Computed values

Compound, Space group, System, Functional, Remark, Result
PoO2, Fm-3m, -, r2SCAN meta-GGA, -, bulk modulus 185 GPa
a-Sn27Zn9.5O63.5, -, -, r2SCAN+rVV10, a learned potential made the glass, average Born effective charge of O -2.07 e; average Born effective charge of Sn 4.07 e; average Born effective charge of Zn 2.28 e
In2Al4P5As, No. 156, -, HSE06 hybrid DFT, -, calculated largest spacing between adjacent energy levels near the Fermi level 2.153 eV; calculated E_LUMO − E_HOMO 2.153 eV
Cs4Ta2S11, No. 29, -, r2SCAN+rVV10, -, cell volume per atom 29.7 A^3/atom
V2MoB4, Immm, "C substituting for B (9-fold site), 1 in 20", HSE06 hybrid DFT, -, density of states within about 0.4 eV of the Fermi energy 0.309 states/eV per atom
VN (100)/Mg2Ge (110) junction, -, -, r2SCAN+rVV10, this method failed a lab check: work of separation, ideal work of separation (W_sep) 1.08 J/m²
B2PAs, No. 26, +1.2% biaxial strain in the (001) plane, r2SCAN meta-GGA, -, lowest optical phonon frequency at Γ (imaginary shown as negative) 145.6 cm-1
Tl2HgSiS4, No. 121, -, HSE06 hybrid DFT, -, "calculated smallest direct band-gap energy Eg,dir 1.72 eV; calculated energy gap including spin-orbit interaction 1.48 eV; calculated Eg^dir (with SOC) 1.49 eV"
η-AuSn4, No. 68, -, PBEsol+SOC, -, free-carrier plasma frequency 5.2 eV; ⟨v_F²⟩^(1/2) 0.76 ×10⁶ m/s; spin-summed density of states at the Fermi energy 0.44 per eV per atom; Eliashberg coupling constant λ 0.69; transport electron-phonon coupling constant 0.68; phonon energy ħω where cumulative λtr(ω) reaches λtr/2 6.8 meV
RbCuGaSb2O8, No. 84, -, "a learned potential, on slabs that it relaxed and DFT didn't", -, "area-weighted surface energy of the Wulff shape (MLIP-relaxed slabs, no DFT relaxation) 0.60 J/m²; Wulff area fraction of the main facet family from slabs relaxed with a machine-learning potential but not with DFT 80 %; flatness of the Wulff construction from slabs optimized with a machine-learned interatomic potential and not with DFT 1; elongation of the equilibrium crystal shape from slabs relaxed with a machine-learned potential rather than DFT 2.84; Wulff particle sphericity Ψ (surface slabs relaxed by a machine-learning force field, not DFT) 0.77"
hexagonal BN, -, pair made of a Be substitutional on B and a vacant N site, r2SCAN meta-GGA, -, complex binding energy for Be_B⁻¹ + Va_N⁺¹ → (Be_B-Va_N)⁰ (> 0 is attractive) 2.89 eV; complex binding energy for Be_B⁻¹ + Va_N⁰ → (Be_B-Va_N)⁻¹ (> 0 is attractive) 1.80 eV; complex binding energy for Be_B⁻¹ + Va_N⁻¹ → (Be_B-Va_N)⁻² (> 0 is attractive) 0.59 eV
R-3 MgPdF6(01-12) on Fd-3m Gd2Ti2O7(100), -, -, r2SCAN+rVV10 with HSE06 band edges, 4f levels left out, valence band offset of MgPdF6 with respect to Gd2Ti2O7 -2.83 eV; conduction band offset of MgPdF6 with respect to Gd2Ti2O7 -3.08 eV
Y2ZnTe, No. 63, -, r2SCAN meta-GGA, -, ρ 5.78 g/cc; E_hull (compound itself excluded from the hull) 22 meV atom⁻¹; cohesive energy 3.97 eV/atom; density of states at the Fermi level 0.63 per eV per atom
MnPd2Pb, No. 225, on the lattice of MnPd2Sn, optPBE-vdW, -, lowest optical phonon frequency at Γ (imaginary shown as negative) 108.3 cm-1
Rb2NpIr3O12, No. 166, -, r2SCAN meta-GGA, -, EFG tensor eigenvalue Vzz for Rb 0.32 ×10²¹ V/m²; electric field gradient asymmetry η at the rubidium nucleus 0.73; magnitude of the Rb quadrupole coupling constant 1.04 MHz; highest ν_NQR(Rb) 0.566 MHz
RbNa3Pa4O12, No. 204, -, r2SCAN meta-GGA, -, cell volume per atom 15.1 A^3/atom
SrVO2(PO4), No. 14, -, r2SCAN meta-GGA, -, pressure dependence ∂νi/∂P of the highest-frequency vibration 7.1 cm-1/GPa; γi of the highest-frequency mode 0.49; minimum mode Grüneisen parameter γ_min (ω ≥ 50 cm-1) -2.2; B 79 GPa
ZnAs2O4, P21/c, "As vacancy, site 4e at 0.01 0.73 0.09", r2SCAN+rVV10 with HSE06 band edges, -, ε(-1/-3) − Ev 3.56 eV; Ec − ε(-1/-3) 1.28 eV
ZnFeRhO4, No. 74, -, r2SCAN+U, -, electron DOS effective mass 6.7 mₑ; CB effective density of states at 300 K 4.3e+20 cm^-3; energy separation to the next conduction band of the same spin 0.17 eV; hole effective mass 2.7 mₑ; hole density-of-states effective mass 2.5 mₑ; NV (300 K) 1e+20 cm^-3
La4Sn2P, C2/m, -, r2SCAN meta-GGA, -, EFG tensor eigenvalue Vzz for Sn 18.6 ×10²¹ V/m²; electric field gradient asymmetry η at the tin nucleus 0.45; EFG tensor eigenvalue Vzz for P 2.10 ×10²¹ V/m²; electric field gradient asymmetry η at the phosphorus nucleus 0.20
LiNbO2, No. 160, "Cl substitutional on O, site 3a at 0 0 0.42", r2SCAN with HSE06 band edges, further charges may be stable, luminescence band width at 300 K for capture of a hole by the defect with charge 0 0.29 eV
InGaV2O6, Pna21, -, HSE06 hybrid DFT, -, E_form -2.27 eV/atom
ScMg3Rh3, No. 65, -, r2SCAN meta-GGA, -, EFG tensor eigenvalue Vzz for Sc 3.32 ×10²¹ V/m²; electric field gradient asymmetry η at the scandium nucleus 0.85; magnitude of the Sc quadrupole coupling constant 17.7 MHz; highest ν_NQR(Sc) 3.49 MHz
C6H8Cl2N4O8, P21/c, -, r2SCAN+rVV10, -, EFG tensor eigenvalue Vzz for Cl 0.32 ×10²¹ V/m²; electric field gradient asymmetry η at the chlorine nucleus 0.59; magnitude of the Cl quadrupole coupling constant 0.623 MHz; highest ν_NQR(Cl) 0.329 MHz
BaPdGa2Ge, I4mm, -, r2SCAN meta-GGA, -, spectral width of the hyperbolic regime 0.00 eV; average interband ε₂ between 800 and 2500 nm 20
Rb3AlCl6, No. 14, -, r2SCAN+SOC, -, r²SCAN energy gap with spin-orbit interaction 5.55 eV
Cu2ZnVS4, No. 121, -, PET-OMat-S (machine-learned potential), -, VRH shear modulus G 23.12 GPa; Hill Young's modulus EH 63.05 GPa; Voigt-Reuss-Hill Poisson ratio ν_VRH 0.364; polycrystalline longitudinal sound velocity 5.127 km/s; transverse sound velocity vt of the polycrystalline aggregate 2.373 km/s; Debye temperature derived from elastic moduli 299.3 K
CuInS2 (110) covered by GaAs (110), -, -, r2SCAN+rVV10, this method missed its lab check, conduction band offset of GaAs with respect to CuInS2 0.68 eV
tolbachite (CuCl2), -, "2D sheet, 3 layers", rev-vdW-DF2, -, density of states within about 0.2 eV of the Fermi energy 0.405 states/eV per atom; spin polarisation in the vicinity of the Fermi level -15.21 %; largest local spin magnetic moment μ_spin 0.461 μB
UNi2P2, No. 139, -, r2SCAN meta-GGA, -, ρλ along the worst axis 29.2 ×10⁻¹⁶ Ω m²
Nb4Ir5Sb5, No. 82, -, r2SCAN shifted to the HSE06 gap, -, calculated offset of the absorption onset above the band gap 0.61 eV; optical absorption edge at 10 μm⁻¹ (direct transitions only) 2.06 eV; optical absorption coefficient for vertical transitions at a wavelength of 589 nm 11 per μm; limiting efficiency of a 0.5-micrometre-thick solar cell based on the direct absorption spectrum 15.7 %
CoTe2, Pa-3, (221) surface, r2SCAN+rVV10, -, γ_surf 0.82 J/m²